Calculated properties

Formula & Symmetry & Functional & Result \\
\hline
NpHBr5 & C2/c, #15 & r²SCAN+rVV10 shifted to the HSE06 gap & theoretical absorption edge offset above Eg 0.24 eV; direct absorption onset at α = 10 μm⁻¹ 3.52 eV; direct absorption coefficient at 589 nm 0.00 per μm; ideal solar cell efficiency η (thickness L = 0.5 μm, direct absorption) 7.6 % \\
Sr3NiScO6 & C2/c, #15 & r²SCAN+U & compression modulus 122 GPa \\